Task: estimate the r²SCAN result for CsB9H14 (P-1).
Answer: mh at 9° to [100] 4.7 m_e and hole effective mass mh* at 11° to the [01−1] axis 20 m_e

Q: What does r2SCAN+rVV10 give for a Ti(0001)/MgNb2O6(100) junction (remark: this method failed a lab check: work of separation)?
A: The work of separation is 4.84 J m⁻².

Task: estimate the r2SCAN+U result for LiU3O8 (lithium uranium oxide) (Amm2) (at 600 kelvin).
Answer: cutoff frequency for 50% of the phonon heat transport 65 cm-1 and cutoff frequency for 90% of the phonon heat transport 202 cm-1

Q: What does r²SCAN give for CuZn2WO6 (copper zinc tungsten oxide) (P2_1/c)?
A: The convex hull distance ΔE_hull is 101 meV atom⁻¹, the crystal binding energy relative to isolated atoms is 4.85 eV per atom, the calculated density is 7.42 g cm⁻³ and the formation energy per atom including spin-orbit coupling is -1.660 eV per atom.

Q: What does r²SCAN give for ThSi2-type BaGe2 (I4_1/amd) (remark: metallic, and in good metals electrons carry most of the heat)?
A: The κel at 300 K from the Wiedemann–Franz relation is 6.6 W/m-K, the bulk/shear modulus ratio is 1.96, the longitudinal sound velocity is 3.63 km s⁻¹, the transverse acoustic velocity is 2.00 km s⁻¹, the average sound velocity is 2.23 km s⁻¹, the T_Debye is 218 K and the minimal lattice thermal conductivity (k_min) is 0.46 W/m-K.

Task: estimate the r²SCAN result for NaBiCu2O4 (P4/nmm).
Answer: V/N 13.9 A^3/atom

Task: estimate the HSE06 result for interstitial O in rhombohedral LaGaO3 (R-3c).
Answer: transition level ε(0/2-) measured from the VBM 3.02 eV and transition level ε(0/2-) measured down from the CBM 2.45 eV

Task: estimate the r²SCAN result for Cs2AgCu2Fe2TaSe8 (P2).
Answer: bulk modulus B0 20 GPa

Q: What does r²SCAN give for InSb2O4Br (P4/mmm)?
A: The splitting of the top two valence bands is 0.80 eV.

Task: estimate the r2SCAN+rVV10 result for PdH2S4O14 (P21/c).
Answer: average Pd Bader charge 1.30 e, average H Bader charge 0.70 e, average S Bader charge 3.99 e and average O Bader charge -1.33 e

Task: estimate the HSE06 with spin–orbit coupling result for Ba2Ca2BiPO (I4mm).
Answer: intrinsic Seebeck coefficient at 300 K with DOS scattering -258 μV/K, intrinsic Seebeck coefficient at 600 K with DOS scattering -140 μV/K and intrinsic Seebeck coefficient at 900 K with DOS scattering -82 μV/K

Q: What does HSE06 give for AgZnGaTe3 (silver zinc gallium telluride) (Cm)?
A: The calculated lowest direct bandgap is 0.93 eV.

Task: estimate the r2SCAN+U result for Li2Fe2TiO5 (lithium iron titanium oxide) (P1).
Answer: electron density-of-states effective mass 14 m_e, conduction-band effective DOS at 300 K 1.3e+21 cm^-3, spacing of the two lowest conduction bands in the spin channel of the CBM 0.01 eV, effective mass (holes) 42 m_e, hole density-of-states effective mass 21 m_e and valence-band effective DOS at 300 K 2.3e+21 cm^-3

Q: What does r²SCAN give for FePdAl2 (P4/mmm)?
A: The bulk modulus B0 is 148 GPa.

Q: What does r2SCAN+rVV10 with HSE06 band edges give for a vacancy on the selenium sublattice (V_Se) in BiSb3Se6 (P2_1/m) (Wyck. 2e, frac. coords 0.59 0.25 0.91, defect's lowest-energy growth limit) (remark: further charges may be stable)?
A: The defect formation energy at the valence band maximum (q = +2) is 0.01 eV, the defect formation energy at the valence band maximum (q = +1) is 0.70 eV and the defect formation energy at the valence band maximum (q = 0) is 1.17 eV.

Task: estimate the PBEsol result for Ag2AlBTe3Se (P1).
Answer: calculated density 5.894 g cm⁻³, mean distance to the closest neighbouring atom 2.339 Å, cell length a 5.984 Å, length of lattice vector b 6.082 Å, c lattice constant 6.936 Å and ⟨dNN⟩ for Se 2.070 Å